First-principles data

compound; space group; theory; remark; total magnetic moment [μB per formula unit]
cubic Ta2RuAu; Fm-3m, cubic; r2SCAN; the magnetic order is undecided; 0.00
rhombohedral BaIrH6; R-3m, rhombohedral; v2-sregTM; another spin order may be lower; 0.97
tetragonal Co2O(PO4); I41/amd, tetragonal; r2SCAN; -; 0.00
tetragonal MnCo4; I4/m, tetragonal; r2SCAN; another spin order may be lower; 10.72
pyrochlore Lu2Ti2O7; -; HSE06; -; 0.00
Mn3IrGe; P212121; PBE; -; 0.00
monoclinic CoPd5Pb4Se4; P2/m, monoclinic; r2SCAN; -; 0.00
CdCePd; P-62m; r2SCAN; doubtful; 0.97
monoclinic ZrVSi2O7; C2, monoclinic; LDA; other calculations of this phase find no net moment; 3.00
Sr2Si5N8; Cc; r²SCAN+rVV10; -; 0.00
Li2Ta3N4; P63/mmc; r2SCAN; -; 0.00
monoclinic LiPaVO5; C2/c, monoclinic; r2SCAN; -; 1.00
monoclinic La3B2N5; P21/c, monoclinic; r2SCAN; -; 0.00
orthorhombic Ac4TeSeS4; Pmma, orthorhombic; r²SCAN+rVV10; -; 0.00
orthorhombic BaCo2O4; Ima2, orthorhombic; PBE+U; -; 0.00
cubic CoCu4Sn; F-43m, cubic; WC; "not the ground state; doubtful"; 1.41